Computed values

With MACE-MPA-0 (machine-learned potential), we obtain for Ti2As2O (space group Cmcm, #63) a unit-cell volume of 480.0 Å³ and a number of atoms in the cell of 20.
With DFT-PBE, we obtain for AlBP2 (space group R3m, #160) a unit cell volume (hexagonal axes, Z = 6) of 386.8 Å³.
Calculations on B2 TiCo (space group Pm-3m, #221) with EAM (force field) yield a unit cell volume (2 atoms) of 28.36 Å³ and a volume per atom of 14.18 Å³.
With GFN1-xTB (tight binding), we obtain for SnGeC8 (space group R3m) a cell volume (hexagonal axes) of 251.1 Å³ and a number of formula units Z of 3.